First-principles data

Al4Ir4Mn2NiPtTi4 [I-42m]; r2SCAN; ρ_calc: 10.90 g/cm³; mean distance to the closest neighbouring atom: 2.576 Å; length of lattice vector a: 5.966 Å; cell length c: 12.25 Å; average nearest-neighbor distance at the 14-coordinate Ti site: 2.780 Å
melt-quenched amorphous Si0.55La0.4B0.05O0.85N0.62; r²SCAN+rVV10 (remark: a learned potential made the glass); volumetric mass density: 4.578 g/cm³; E-modulus: 105 GPa; mean cation coordination number: 5.25; average bond length: 2.168 Å; ΔE_form: -2.48 eV per atom
B2NTi2 [R-3m]; r2SCAN; ρ_calc: 4.88 g/cm³; decomposition energy ΔEd (compound minus competing phases): 72 meV atom⁻¹; cohesive energy: 6.68 eV per atom; density of states at the Fermi level: 0.34 per eV per atom
Hf2MnPb2 [I4/mmm]; r2SCAN; ρ_calc: 11.53 g/cm³; decomposition energy ΔEd (compound minus competing phases): 157 meV atom⁻¹; cohesive energy: 4.29 eV per atom; density of states at the Fermi level: 0.66 per eV per atom
CuIn3P2Se2 [P-4m2]; r2SCAN; ρ_calc: 5.179 g/cm³; mean distance to the closest neighbouring atom: 2.505 Å; length of lattice vector a: 4.158 Å; cell length c: 11.64 Å; average nearest-neighbor distance at the 4-coordinate In site: 2.576 Å
Cs2O [Pnnm]; r2SCAN; ρ_calc: 4.76 g/cm³; decomposition energy ΔEd (compound minus competing phases): 58 meV atom⁻¹; cohesive energy: 2.45 eV per atom [observed: Cs2O (R-3m): cohesive energy 2.5 eV per atom; Cs2O (hexagonal, R-3m): density 4.65 g/cm³ (298 K)]
O15Ti8 [P1]; r²SCAN+U; ρ_calc: 4.23 g/cm³
Pd4PtS [C2/m]; PBEsol; ρ_calc: 12.50 g/cm³; mean distance to the closest neighbouring atom: 2.443 Å; length of lattice vector a: 8.920 Å; b: 4.240 Å; cell length c: 5.369 Å; conventional unit-cell parameter β: 121.3 deg